| Crystal | Space group | System | Functional | Magnetic ions' share of the states at the poorer edge of the gap by DMFT, taken as 0 if there is no gap or a wide band sets it [%] |
|---|---|---|---|---|
| Cl3CoRb | P4/mmm | double counting: following, kelvin: 600 | PBEsol+DMFT at 600 K | 81 |
| orthorhombic MnP | Pnma | double counting: fixed, kelvin: 600 | PBEsol+DMFT at 600 K with a fixed double counting | 0.0 |
| Ni5Sr | P6/mmm | u: 8.5, double counting: fixed, kelvin: 600 | PBEsol+DMFT at 600 K with U = 8.5 eV and a fixed double counting | 0.0 |
| BiCo2Te | P-6m2 | double counting: fixed, kelvin: 600 | PBEsol+DMFT at 600 K with a fixed double counting | 0.0 |